formula & space group & method & result \\
\hline
Mn3Rh4Cu & Pmmm & r2SCAN & hull distance 29 meV/atom; atomisation energy per atom 4.71 eV/atom; total DOS at the Fermi energy 1.02 per eV per atom; bare electronic specific heat coefficient γ 19.20 mJ/(mol K²); calculated density 9.80 g/cm^3 \\
Nb2Fe3Rh & P63/mmc & r2SCAN & hull distance 59 meV/atom; atomisation energy per atom 5.51 eV/atom; total DOS at the Fermi energy 1.01 per eV per atom; bare electronic specific heat coefficient γ 14.22 mJ/(mol K²); calculated density 8.90 g/cm^3 \\
AuZr3N & Cmcm, orthorhombic & r2SCAN & hull distance 0.0 meV/atom; atomisation energy per atom 6.21 eV/atom; total DOS at the Fermi energy 0.63 per eV per atom; bare electronic specific heat coefficient γ 7.40 mJ/(mol K²); calculated density 9.17 g/cm^3; formation energy with SOC -1.174 eV/atom \\
CuRhAsO$_{6}$ & P$\bar{3}$1c, #163 & r2SCAN & hull distance 101 meV/atom; atomisation energy per atom 4.15 eV/atom; total DOS at the Fermi energy 0.23 per eV per atom; bare electronic specific heat coefficient γ 4.77 mJ/(mol K²); calculated density 6.23 g/cm^3 \\
NbCuSi & P4/nmm, #129 & r2SCAN & hull distance 0.0 meV/atom; atomisation energy per atom 5.52 eV/atom; total DOS at the Fermi energy 0.15 per eV per atom; bare electronic specific heat coefficient γ 1.05 mJ/(mol K²); calculated density 7.33 g/cm^3 \\
CoNiPt$_{2}$ & P4/mmm, #123 & r2SCAN & hull distance 0.0 meV/atom; atomisation energy per atom 5.33 eV/atom; total DOS at the Fermi energy 0.72 per eV per atom; bare electronic specific heat coefficient γ 6.80 mJ/(mol K²); calculated density 15.84 g/cm^3; formation energy with SOC -0.134 eV/atom \\
La$_{8}$Cu$_{2}$Au & C2/m, #12 & r2SCAN & hull distance 23 meV/atom; atomisation energy per atom 4.09 eV/atom; total DOS at the Fermi energy 0.79 per eV per atom; bare electronic specific heat coefficient γ 20.5 mJ/(mol K²); calculated density 7.10 g/cm^3; formation energy with SOC -0.217 eV/atom \\
La$_{2}$Pd$_{4}$Ge$_{3}$P & P$\bar{4}$m2, #115 & r2SCAN & hull distance 53 meV/atom; atomisation energy per atom 4.84 eV/atom; total DOS at the Fermi energy 0.60 per eV per atom; bare electronic specific heat coefficient γ 14.2 mJ/(mol K²); calculated density 8.24 g/cm^3 \\
YSc$_{4}$Mg & P4/mmm, #123 & r2SCAN & hull distance 76 meV/atom; atomisation energy per atom 3.62 eV/atom; total DOS at the Fermi energy 0.91 per eV per atom; bare electronic specific heat coefficient γ 12.90 mJ/(mol K²); calculated density 3.13 g/cm^3 \\
MnCoPt$_{6}$ & C2/m, #12 & r2SCAN & hull distance 60 meV/atom; atomisation energy per atom 5.52 eV/atom; total DOS at the Fermi energy 0.88 per eV per atom; bare electronic specific heat coefficient γ 16.64 mJ/(mol K²); calculated density 18.02 g/cm^3; formation energy with SOC -0.250 eV/atom \\
orthorhombic Y$_{3}$Ge$_{5}$ & - & r2SCAN & hull distance 0.0 meV/atom; atomisation energy per atom 4.74 eV/atom; total DOS at the Fermi energy 0.35 per eV per atom; bare electronic specific heat coefficient γ 6.72 mJ/(mol K²); calculated density 6.08 g/cm^3 \\
V$_{4}$MnFe$_{3}$ & P4/mmm, #123 & r2SCAN & hull distance 36 meV/atom; atomisation energy per atom 4.59 eV/atom; total DOS at the Fermi energy 0.53 per eV per atom; bare electronic specific heat coefficient γ 10.00 mJ/(mol K²); calculated density 6.79 g/cm^3 \\